DFT results

| Crystal | Space group | Case | Method | Result |
|---|---|---|---|---|
| NiCoPt | No. 156 | - | r²SCAN | a 2.630 Å; c lattice constant 12.60 Å; density 13.76 g/cm³; average nearest-neighbour interatomic distance 2.501 Å |
| Ni₂CoHf₃Si₃ | No. 156 | uniaxially strained by +3% along [0001] | r²SCAN | a 3.901 Å; c lattice constant 11.13 Å; density 9.011 g/cm³; average nearest-neighbour interatomic distance 2.436 Å; shortest Ni–neighbor distance in the first coordination shell 2.382 Å; maximum first-shell bond length around nickel 3.276 Å |